First-principles data

Calculations on Ni5Ge2 (nickel germanide) (P6_3cm, No. 185) with PBEsol yield a unit-cell volume (Z = 6) of 478.0 Å³.
With PBEsol, we obtain for CuGaTeS (Cc, No. 9) a volume of the unit cell (16 atoms) of 354.9 Å³ and a volume per atom of 22.18 Å³.
Calculations on CsTlRe2O8 (cesium thallium rhenium oxide) (P-3m1, No. 164) with r2SCAN+rVV10 yield a volume of the unit cell of 290.9 Å³, a number of formula units Z of 1 and a volume per atom of 24.24 Å³.
Calculations on Ga4AlAsN6 (R3, No. 146) with r2SCAN yield a cell volume (hexagonal axes) of 425.8 Å³ and a number of formula units Z of 3.
Calculations on ZrMo2B4 (zirconium molybdenum boride) (Immm, No. 71) with PBEsol yield a unit-cell volume (14 atoms) of 141.2 Å³.
Calculations on Sn2GeCSi8 (Cm, No. 8) with PET-OMat-S (machine-learned potential) yield a unit-cell volume (Z = 2) of 534.7 Å³.
With PBEsol, we obtain for InSbSe3 (Cc) a cell volume of 548.7 Å³ and a number of formula units Z of 4.
Calculations on La2Rh4NiPdB2 (I4/mmm, No. 139) with PBEsol yield a volume of the conventional unit cell of 298.4 Å³ and a number of atoms in the cell of 20.
Calculations on Cu2MoO5 (copper molybdenum oxide) (C2/m, No. 12) with r2SCAN yield a unit cell volume (Z = 4) of 426.2 Å³.
With PBEsol, we obtain for MoP2 (Cmc21) a cell volume V of 172.4 Å³, a number of formula units Z of 4 and a volume per atom of 14.36 Å³.
With r2SCAN, we obtain for Mg2ZnCrN4 (magnesium zinc chromium nitride) (I-42m, No. 121) a unit cell volume (16 atoms) of 187.5 Å³ and a volume per atom of 11.72 Å³.
With WC, we obtain for In4LaY intermetallic (F-43m, No. 216) a unit-cell volume of 614.4 Å³ and a number of formula units Z of 4.